Calculated properties

Within DFT-PBEsol, a (111) slab of barium magnesium hydride Ba2MgH6 [Fm-3m, no. 225] (slab thickness = 18.4 Å) is found to have a surface ionization potential (IP) of 3.67 eV. A (0001) slab of barium strontium magnesium nitride BaSrMg4N4 [P-3m1, no. 164] was studied in DFT-r2SCAN, where its surface ionization potential (IP) equals 1.55 eV.